DFT results

Compound; Symmetry; Method; Result; experiment
Sr2Pt3CuSn4; P-4m2; r²SCAN; "energy above the hull (EAH) 17 meV/atom; energy of cohesion 4.50 eV atom⁻¹; density of states at the Fermi level 0.42 per eV per atom; Sommerfeld constant without mass enhancement 9.8 mJ/(mol K²); ρ 9.39 g cm⁻³; DFT+SOC formation energy -0.718 eV atom⁻¹"; -
K3Cu2MgF9; P4/mmm; r²SCAN; "energy above the hull (EAH) 18 meV/atom; energy of cohesion 4.10 eV atom⁻¹; density of states at the Fermi level 0.11 per eV per atom; Sommerfeld constant without mass enhancement 3.8 mJ/(mol K²); ρ 3.80 g cm⁻³"; -
BaYb2Se4; Pnma; r²SCAN+rVV10; "energy above the hull (EAH) 5 meV/atom; energy of cohesion 4.57 eV atom⁻¹; density of states at the Fermi level 0.94 per eV per atom; Sommerfeld constant without mass enhancement 15.54 mJ/(mol K²); ρ 6.77 g cm⁻³; DFT+SOC formation energy -2.094 eV atom⁻¹"; density = 6.86 g/cm³ (CaFe2O4 type, X-ray)
Sr3Pd4Sn7; C2/m; r²SCAN; "energy above the hull (EAH) 48 meV/atom; energy of cohesion 3.83 eV atom⁻¹; density of states at the Fermi level 0.42 per eV per atom; Sommerfeld constant without mass enhancement 14.0 mJ/(mol K²); ρ 7.49 g cm⁻³; DFT+SOC formation energy -0.641 eV atom⁻¹"; -
Mg3FePt4; P4/mmm; r²SCAN; "energy above the hull (EAH) 19 meV/atom; energy of cohesion 4.82 eV atom⁻¹; density of states at the Fermi level 0.30 per eV per atom; Sommerfeld constant without mass enhancement 5.68 mJ/(mol K²); ρ 12.44 g cm⁻³; DFT+SOC formation energy -0.719 eV atom⁻¹"; -
Ni2AuAl; P4/mmm; r²SCAN; "energy above the hull (EAH) 71 meV/atom; energy of cohesion 4.39 eV atom⁻¹; density of states at the Fermi level 0.50 per eV per atom; Sommerfeld constant without mass enhancement 4.76 mJ/(mol K²); ρ 11.08 g cm⁻³; DFT+SOC formation energy -0.324 eV atom⁻¹"; -
Ag7Zn3Al2; P-1; r²SCAN; "energy above the hull (EAH) 67 meV/atom; energy of cohesion 2.63 eV atom⁻¹; density of states at the Fermi level 0.24 per eV per atom; Sommerfeld constant without mass enhancement 6.8 mJ/(mol K²); ρ 8.35 g cm⁻³"; -
Ba6Sn2OS; Fm-3m; r²SCAN+rVV10; "energy above the hull (EAH) 89 meV/atom; energy of cohesion 4.10 eV atom⁻¹; density of states at the Fermi level 0.02 per eV per atom; Sommerfeld constant without mass enhancement 0.5 mJ/(mol K²); ρ 5.03 g cm⁻³; DFT+SOC formation energy -1.475 eV atom⁻¹"; -
Zr4AlSi; I422; r²SCAN; "energy above the hull (EAH) 17 meV/atom; energy of cohesion 5.77 eV atom⁻¹; density of states at the Fermi level 0.75 per eV per atom; Sommerfeld constant without mass enhancement 10.68 mJ/(mol K²); ρ 5.76 g cm⁻³"; -
K2BeVSe4; Fddd; r²SCAN+rVV10; "energy above the hull (EAH) 54 meV/atom; energy of cohesion 3.79 eV atom⁻¹; density of states at the Fermi level 0.31 per eV per atom; Sommerfeld constant without mass enhancement 5.84 mJ/(mol K²); ρ 3.51 g cm⁻³"; -
Ru3Al2Si; Cmmm; r²SCAN; "energy above the hull (EAH) 0.0 meV/atom; energy of cohesion 5.88 eV atom⁻¹; density of states at the Fermi level 0.58 per eV per atom; Sommerfeld constant without mass enhancement 8.16 mJ/(mol K²); ρ 8.28 g cm⁻³"; -
BiCu6S6; Cm; r²SCAN; "energy above the hull (EAH) 56 meV/atom; energy of cohesion 3.58 eV atom⁻¹; density of states at the Fermi level 0.59 per eV per atom; Sommerfeld constant without mass enhancement 17.9 mJ/(mol K²); ρ 5.41 g cm⁻³; DFT+SOC formation energy -0.222 eV atom⁻¹"; -
NbNi7As2; I4/mmm; r²SCAN; "energy above the hull (EAH) 54 meV/atom; energy of cohesion 4.68 eV atom⁻¹; density of states at the Fermi level 0.46 per eV per atom; Sommerfeld constant without mass enhancement 10.9 mJ/(mol K²); ρ 8.46 g cm⁻³"; -
Ag5Br6; C2/m; r²SCAN+rVV10; "energy above the hull (EAH) 0.0 meV/atom; energy of cohesion 2.67 eV atom⁻¹; density of states at the Fermi level 0.37 per eV per atom; Sommerfeld constant without mass enhancement 9.6 mJ/(mol K²); ρ 6.26 g cm⁻³"; -
Ti4GaAlO2; P-6m2; r²SCAN; "energy above the hull (EAH) 86 meV/atom; energy of cohesion 5.45 eV atom⁻¹; density of states at the Fermi level 0.63 per eV per atom; Sommerfeld constant without mass enhancement 11.84 mJ/(mol K²); ρ 5.21 g cm⁻³"; -
Pu3Br3F5; P-62m; r²SCAN+U; "energy above the hull (EAH) 89 meV/atom; density of states at the Fermi level 0.89 per eV per atom; Sommerfeld constant without mass enhancement 23.0 mJ/(mol K²); ρ 6.49 g cm⁻³; Fermi-level DOS including spin-orbit effects 0.88 per eV per atom"; -
ScNi2SiH; Cmcm; r²SCAN; "energy above the hull (EAH) 2 meV/atom; energy of cohesion 4.78 eV atom⁻¹; density of states at the Fermi level 0.33 per eV per atom; Sommerfeld constant without mass enhancement 3.85 mJ/(mol K²); ρ 5.57 g cm⁻³"; -
Nb3Fe8Rh; P3m1; r²SCAN; "energy above the hull (EAH) 62 meV/atom; energy of cohesion 5.21 eV atom⁻¹; density of states at the Fermi level 1.04 per eV per atom; Sommerfeld constant without mass enhancement 29.4 mJ/(mol K²); ρ 8.59 g cm⁻³"; -
Ba2Cu3AuAs4; P-4m2; r²SCAN; "energy above the hull (EAH) 54 meV/atom; energy of cohesion 3.66 eV atom⁻¹; density of states at the Fermi level 0.39 per eV per atom; Sommerfeld constant without mass enhancement 9.1 mJ/(mol K²); ρ 7.71 g cm⁻³; DFT+SOC formation energy -0.600 eV atom⁻¹"; -
SnRuS; P21/c; r²SCAN; "energy above the hull (EAH) 83 meV/atom; energy of cohesion 4.52 eV atom⁻¹; density of states at the Fermi level 0.42 per eV per atom; Sommerfeld constant without mass enhancement 3.00 mJ/(mol K²); ρ 7.38 g cm⁻³; DFT+SOC formation energy -0.348 eV atom⁻¹"; -
CsHgPu2Cl8; P2/m; r²SCAN+rVV10; "energy above the hull (EAH) 171 meV/atom; energy of cohesion 3.65 eV atom⁻¹; density of states at the Fermi level 0.89 per eV per atom; Sommerfeld constant without mass enhancement 25.1 mJ/(mol K²); ρ 4.52 g cm⁻³; DFT+SOC formation energy -2.025 eV atom⁻¹"; -
Y3Co2Zn4; C2/m; r²SCAN; "energy above the hull (EAH) 116 meV/atom; energy of cohesion 3.31 eV atom⁻¹; density of states at the Fermi level 0.49 per eV per atom; Sommerfeld constant without mass enhancement 10.53 mJ/(mol K²); ρ 6.18 g cm⁻³"; -
CaLa3Pd4; Im-3m; r²SCAN; "energy above the hull (EAH) 47 meV/atom; energy of cohesion 4.55 eV atom⁻¹; density of states at the Fermi level 0.61 per eV per atom; Sommerfeld constant without mass enhancement 11.52 mJ/(mol K²); ρ 7.67 g cm⁻³"; -
NbV2Fe3; P4/mmm; r²SCAN; "energy above the hull (EAH) 88 meV/atom; energy of cohesion 4.98 eV atom⁻¹; density of states at the Fermi level 0.74 per eV per atom; Sommerfeld constant without mass enhancement 10.44 mJ/(mol K²); ρ 7.54 g cm⁻³"; -
Nb2SnC; C2/m; r²SCAN; "energy above the hull (EAH) 53 meV/atom; energy of cohesion 6.37 eV atom⁻¹; density of states at the Fermi level 0.48 per eV per atom; Sommerfeld constant without mass enhancement 4.56 mJ/(mol K²); ρ 8.15 g cm⁻³; DFT+SOC formation energy -0.433 eV atom⁻¹"; "Nb2SnC (MAX phase, P63/mmc): Sommerfeld coefficient = 3.148 mJ/(mol K²) (low-temperature heat capacity); Nb2SnC (P63/mmc): density = 8.4 g/cm³ (theoretical density from lattice parameters)"
Pt6CuAl; P4/mmm; r²SCAN; "energy above the hull (EAH) 25 meV/atom; energy of cohesion 5.61 eV atom⁻¹; density of states at the Fermi level 0.95 per eV per atom; Sommerfeld constant without mass enhancement 17.92 mJ/(mol K²); ρ 17.95 g cm⁻³; DFT+SOC formation energy -0.393 eV atom⁻¹"; -
LaGeI; P-3m1; r²SCAN+rVV10; "energy above the hull (EAH) 9 meV/atom; energy of cohesion 4.54 eV atom⁻¹; density of states at the Fermi level 0.36 per eV per atom; Sommerfeld constant without mass enhancement 2.58 mJ/(mol K²); ρ 5.78 g cm⁻³; DFT+SOC formation energy -1.282 eV atom⁻¹"; -
Mg4Pt2In3; C2/m; r²SCAN; "energy above the hull (EAH) 58 meV/atom; energy of cohesion 3.34 eV atom⁻¹; density of states at the Fermi level 0.25 per eV per atom; Sommerfeld constant without mass enhancement 5.40 mJ/(mol K²); ρ 7.66 g cm⁻³; DFT+SOC formation energy -0.505 eV atom⁻¹"; -
Mn2Co21B6; Fm-3m; r²SCAN; "energy above the hull (EAH) 44 meV/atom; energy of cohesion 5.04 eV atom⁻¹; density of states at the Fermi level 0.87 per eV per atom; Sommerfeld constant without mass enhancement 59.7 mJ/(mol K²); ρ 8.31 g cm⁻³"; -
La6RuIr2Au; R3; r²SCAN; "energy above the hull (EAH) 67 meV/atom; energy of cohesion 5.36 eV atom⁻¹; density of states at the Fermi level 0.66 per eV per atom; Sommerfeld constant without mass enhancement 15.7 mJ/(mol K²); ρ 8.15 g cm⁻³; DFT+SOC formation energy -0.584 eV atom⁻¹"; -
BaSrYCu4O8; Amm2; r²SCAN; "energy above the hull (EAH) 12 meV/atom; energy of cohesion 4.98 eV atom⁻¹; density of states at the Fermi level 0.16 per eV per atom; Sommerfeld constant without mass enhancement 5.5 mJ/(mol K²); ρ 5.90 g cm⁻³"; -
Nb2Se3S; P-3m1; r²SCAN+rVV10; "energy above the hull (EAH) 50 meV/atom; energy of cohesion 5.14 eV atom⁻¹; density of states at the Fermi level 0.55 per eV per atom; Sommerfeld constant without mass enhancement 7.74 mJ/(mol K²); ρ 5.87 g cm⁻³"; -